Computed values

MnVO3 in R3c was studied in r2SCAN, where its unit-cell volume (hexagonal axes, 30 atoms) equals 305.8 Å³.
rock-salt YTe in Fm-3m was studied in WC, where its unit cell volume (Z = 4) equals 225.7 Å³.
Within HSE06, Sc₂Ga₄O₉ (scandium gallium oxide) in C2/m is found to have a cell volume V of 682.8 Å³ and a number of atoms in the cell of 60.
Within r²SCAN0+SOC, Cd₂HgBeS₄ (cadmium mercury beryllium sulfide) in Pmm2 is found to have a conventional cell volume of 175.5 Å³ and a number of formula units Z of 1.
the Nb-Al compound NbAl₂ in Pmmn was studied in r²SCAN+rVV10, where its unit cell volume (6 atoms) equals 101.3 Å³.
Na2B2Te3O13 in P1 was studied in r2SCAN, where its unit cell volume equals 209.8 Å³ and its number of atoms in the cell equals 20.
Within r2SCAN, CaZnOSe in P6₃mc is found to have a unit cell volume of 149.6 Å³, a number of atoms in the cell of 8 and a volume per atom of 18.70 Å³.
Within SevenNet-0 (machine-learned potential), akimotoite (MgSiO3) in R-3 is found to have a volume of the unit cell (hexagonal axes) of 272.3 Å³, a number of atoms in the cell of 30 and a volume per atom of 9.078 Å³.